Computed values

GaAuBa3 in C2/m by DFT (r2SCAN) => convex hull distance ΔE_hull 60 meV atom⁻¹, atomization energy per atom 2.95 eV atom⁻¹, total density of states (TDOS) at EF 0.87 per eV per atom, bare Sommerfeld coefficient 10.30 mJ/(mol K²), calculated density 5.28 g/cc, formation enthalpy with spin-orbit coupling -0.475 eV atom⁻¹
Ba2EuPoO6 in C2/m by DFT (r2SCAN) => convex hull distance ΔE_hull 0.0 meV atom⁻¹, atomization energy per atom 4.98 eV atom⁻¹, total density of states (TDOS) at EF 0.19 per eV per atom, bare Sommerfeld coefficient 4.4 mJ/(mol K²), calculated density 7.30 g/cc, formation enthalpy with spin-orbit coupling -2.363 eV atom⁻¹
ordered BaS0.5Se0.5 in R-3m by DFT (r2SCAN) => S(298.15 K) 84.94 J/(mol K)
vanadium dioxide (VO2) in I4/m by r²SCAN+U => CV at 50 K 4.2 J/(mol K), CV at 100 K 16.2 J/(mol K), CV at 200 K 40.2 J/(mol K), CV at 298 K 54.0 J/(mol K), CV at 600 K 68.4 J/(mol K), CV at 1000 K 72.3 J/(mol K) [observed: VO2 (P21/c): heat capacity 14.2 cal/(mol K) (298 K)]
ordered Ta1.5Nb0.5Fe in P4/mmm by DFT (r2SCAN) => convex hull distance ΔE_hull 72 meV atom⁻¹, atomization energy per atom 6.60 eV atom⁻¹, total density of states (TDOS) at EF 0.69 per eV per atom, bare Sommerfeld coefficient 4.86 mJ/(mol K²), calculated density 13.18 g/cc, formation enthalpy with spin-orbit coupling -0.003 eV atom⁻¹
V2La3N6 in I4/mmm by DFT (r2SCAN) => CV at 50 K 35 J/(mol K), CV at 100 K 96 J/(mol K), CV at 200 K 177 J/(mol K), CV at 298 K 218 J/(mol K), CV at 600 K 257 J/(mol K), CV at 1000 K 268 J/(mol K)
ordered Ta0.75Nb0.25Mn in Pmmm by DFT (r2SCAN) => convex hull distance ΔE_hull 13 meV atom⁻¹, atomization energy per atom 5.49 eV atom⁻¹, total density of states (TDOS) at EF 0.23 per eV per atom, bare Sommerfeld coefficient 1.10 mJ/(mol K²), calculated density 12.56 g/cc, formation enthalpy with spin-orbit coupling -0.105 eV atom⁻¹
Ti5B2P in I4/mcm by DFT (r2SCAN) => convex hull distance ΔE_hull 54 meV atom⁻¹, atomization energy per atom 5.75 eV atom⁻¹, total density of states (TDOS) at EF 0.67 per eV per atom, bare Sommerfeld coefficient 12.64 mJ/(mol K²), calculated density 4.68 g/cc
HfNbCGe in P-3m1, +1.2% biaxial strain in the (11-20) plane by PBEsol+DMFT => electronic specific heat coefficient 3.452 mJ/(mol K²)
Ta3Fe2 in P4/mmm by DFT (r2SCAN) => convex hull distance ΔE_hull 54 meV atom⁻¹, atomization energy per atom 6.66 eV atom⁻¹, total density of states (TDOS) at EF 0.63 per eV per atom, bare Sommerfeld coefficient 7.45 mJ/(mol K²), calculated density 14.31 g/cc, formation enthalpy with spin-orbit coupling -0.037 eV atom⁻¹
Pd2Mg3Ca in P6/mmm by DFT (r2SCAN) => convex hull distance ΔE_hull 62 meV atom⁻¹, atomization energy per atom 3.07 eV atom⁻¹, total density of states (TDOS) at EF 0.35 per eV per atom, bare Sommerfeld coefficient 4.92 mJ/(mol K²), calculated density 4.33 g/cc
Cu3Se2 in R3m by DFT (r2SCAN) => convex hull distance ΔE_hull 50 meV atom⁻¹, atomization energy per atom 3.49 eV atom⁻¹, total density of states (TDOS) at EF 0.55 per eV per atom, bare Sommerfeld coefficient 6.50 mJ/(mol K²), calculated density 6.47 g/cc [observed: Cu3Se2 (umangite, P-421m): density 6.604 g/cm³ (X-ray density)]
CoZrP in P2_1/m by DFT (r2SCAN) => convex hull distance ΔE_hull 39 meV atom⁻¹, atomization energy per atom 5.70 eV atom⁻¹, total density of states (TDOS) at EF 0.35 per eV per atom, bare Sommerfeld coefficient 2.49 mJ/(mol K²), calculated density 7.26 g/cc
Ti11Se4 in C2/m by DFT (r2SCAN) => convex hull distance ΔE_hull 1 meV atom⁻¹, atomization energy per atom 4.86 eV atom⁻¹, total density of states (TDOS) at EF 0.56 per eV per atom, bare Sommerfeld coefficient 19.7 mJ/(mol K²), calculated density 5.62 g/cc
Pd5Hf4Ca in P4/mmm by DFT (r2SCAN) => convex hull distance ΔE_hull 53 meV atom⁻¹, atomization energy per atom 5.44 eV atom⁻¹, total density of states (TDOS) at EF 0.78 per eV per atom, bare Sommerfeld coefficient 18.4 mJ/(mol K²), calculated density 11.22 g/cc, formation enthalpy with spin-orbit coupling -0.642 eV atom⁻¹
NiAuP in P4/nmm by PBEsol+DMFT => electronic specific heat coefficient 5.250 mJ/(mol K²)